DFT results

Compound	Space group	System	lab value	Functional	Remark	Result
PbRhO3	Fd-3m	double counting: following, bands: r2scan, kelvin: 600	-	r²SCAN+DMFT at 600 K	-	spectral weight on magnetic ions normalised to the total at the poorer edge of the DMFT energy gap, assigned 0 if there is no gap or a broad band sets it 0.00 %
Sc2Se3	R-3	hafnium incorporated on the scandium sublattice (site 3 of 3), substituted fraction x = 1/16	-	r2SCAN	doubtful: the moment doesn't fit the electron count, so bands are partly filled on this k-mesh	total magnetization of the cell 0.557 μ_B; highest spin moment of any atom 0.084 μ_B
RbNaGa2Si2	P4mm	-	-	PBEsol	-	ΔH_f -0.03 eV per atom
Ti2TaV2B6	Cmmm	-	-	r2SCAN	-	main component V_zz of the EFG tensor at Ti 1.19 ×10²¹ V/m²; Ti quadrupolar asymmetry parameter η_Q 0.20; magnitude of e²qQ/h at the Ti site 7.08 MHz; highest zero-field quadrupole resonance frequency of the Ti nuclei 1.51 MHz; main component V_zz of the EFG tensor at Ta 10.2 ×10²¹ V/m²; Ta quadrupolar asymmetry parameter η_Q 0.01
rutile GeO2	P42/mnm	[110] axis strained uniaxially by -2%	-	r2SCAN	-	mean strain normal to the load axis 0.242 %
Y2CuB2	Cmmm	-	-	r2SCAN	-	⟨q_Bader⟩(Y) 1.59 e; ⟨q_Bader⟩(Cu) -1.21 e; ⟨q_Bader⟩(B) -0.98 e
SrPt2S4	P21/m	-	-	r2SCAN	-	Pt 5d electron count per atom (filled states) 8.7; occupied Pt 5d band centre relative to the VBM -2.72 eV; S 3p electron count per atom (filled states) 4.6; occupied S 3p band centre relative to the VBM -3.59 eV
Ta4SiC2	Cmcm	-	-	r2SCAN	-	shear modulus G 126 GPa; Young's modulus of elasticity 326 GPa
NiAg2Zn5	I4/mmm	-	-	r2SCAN	-	main component V_zz of the EFG tensor at Ni 0.47 ×10²¹ V/m²; Ni quadrupolar asymmetry parameter η_Q 0.00; magnitude of e²qQ/h at the Ni site 1.83 MHz; highest zero-field quadrupole resonance frequency of the Ni nuclei 0.913 MHz; main component V_zz of the EFG tensor at Ag 3.34 ×10²¹ V/m²; Ag quadrupolar asymmetry parameter η_Q 0.00
PbLu2S4	Pnma	-	-	r²SCAN+rVV10	-	ΔH_f -1.88 eV per atom
CsKPdO2	C2/m	-	-	HSE06	-	calculated VBM–CBM gap 3.10 eV
ZnMoN2	P63mc	electrons	-	HSE06 with spin–orbit coupling	-	thermopower at 900 K for a doping level of 1e+18 cm⁻³ -171 uV/K; thermopower at 900 K for a doping level of 1e+19 cm⁻³ -405 uV/K; thermopower at 900 K for a doping level of 1e+20 cm⁻³ -299 uV/K; thermopower at 900 K for a doping level of 1e+21 cm⁻³ -131 uV/K
CsBa2Bi2O7	I4mm	-	-	r2SCAN	-	current spin polarization P (majority minus minority) 0.00 %; minimum plasma frequency over all directions 0.04 eV; ω_p (maximum over directions) 2.94 eV; ρλ product 64.6 10⁻¹⁶ Ω m²; resistivity × electron MFP, best axis 43.1 10⁻¹⁶ Ω m²; root-mean-square band velocity at E_F 5.77 10⁵ m/s
SrS2O6	R3	-	-	r²SCAN+rVV10	-	m_h* (ab plane) 11 m_e; hole mass parallel to the c-axis 1.0 m_e
Sc2Se2S	C2/m	nitrogen incorporated on the sulfur sublattice, in the growth limit that most favours this defect	-	r²SCAN with HSE06 band edges	-	formation energy at the VBM for charge state +1 2.27 eV; formation energy at the VBM for charge state 0 2.04 eV; formation energy at the VBM for charge state -1 2.05 eV
SrCaMnTiO6	P21	-	-	r²SCAN+U	-	Mn 3d electron count per atom (filled states) 4.8; occupied Mn 3d band centre relative to the VBM -3.94 eV; Ti 3d electron count per atom (filled states) 2.0; occupied Ti 3d band centre relative to the VBM -3.30 eV; O 2p electron count per atom (filled states) 5.1; occupied O 2p band centre relative to the VBM -2.26 eV
alpha-MoSi2	I4/mmm	-	bulk modulus = 188.7 GPa (tetragonal, 298 K, sample density 5.966 g/cm3, about 95% dense)	HSE06	-	incompressibility 230 GPa
NaAuBaSe2	P2/c	-	-	r2SCAN	-	m_e* 0.47 m_e
SrBi2SnS6	R3	-	-	r²SCAN+rVV10	-	c_V(298 K) 0.287 kJ/(kg K)
MgTi5	P-6m2	at 15 GPa	-	PBEsol	-	average volume per atom 15.4 A^3/atom
Cu2SbTe	P-6m2	-	-	r2SCAN	-	Te 5s electron count per atom (filled states) 1.9; E_F-referenced center of mass of the occupied Te 5s partial DOS -11.98 eV; Te 5p electron count per atom (filled states) 4.4; E_F-referenced center of mass of the occupied Te 5p partial DOS -3.91 eV
Mo3VSe4Te4	Pm	-	-	r²SCAN+rVV10	-	length of lattice vector a 5.935 Å; unit cell dimension b 3.433 Å; unit-cell parameter c 13.73 Å; volumetric mass density 6.923 g cm⁻³; mean nearest-neighbour (NN) spacing 2.574 Å; conventional-cell β 92.35 °
ScAg2Ga	Fm-3m	-	-	r²SCAN+rVV10	-	average volume per atom 17.3 A^3/atom
Ir2Ga9	Pc	-	-	r2SCAN	-	mean Ir Bader volume 21.3 Å^3; mean Ga Bader volume 15.3 Å^3
Sr3Ge2B6O16	P-1	beryllium incorporated on the boron sublattice, atomic position 2i: 0.27, 0.74, 0.3	-	HSE06	further charges may be stable	charge-state transition level (0/−1) referenced to the VBM 1.11 eV; charge-state transition level (0/−1) under the CBM 5.50 eV
elpasolite Cs2NaFeCl6	-	-	-	r²SCAN0	-	ΔH_f -1.96 eV per atom
Sr2ZnWO6	I4/m	-	-	HSE06	-	calculated smallest direct gap 4.73 eV; calculated band gap with SOC 4.51 eV; calculated lowest direct bandgap including spin-orbit interaction 4.68 eV
cubic perovskite CsSrF3	-	-	-	r2SCAN	-	energy above the ground-state hull 18 meV atom⁻¹; cohesive energy 4.69 eV per atom; volumetric mass density 4.26 g cm⁻³
amorphous zirconium strontium oxynitride (Zr0.53Sr0.47O1.17N0.24)	-	-	-	r2SCAN	a learned potential made the glass	ε_s 16.800
CsYS2	R-3m	-	-	LDA	-	average volume per atom 27.1 A^3/atom
LiSbTeO6 (0001) surface	P-31c	-	-	r2SCAN	may be polar	surface energy γ 0.84 J/m²
Sr2CoO4	Cmce	-	-	r²SCAN+U	-	ΔH_f -2.28 eV per atom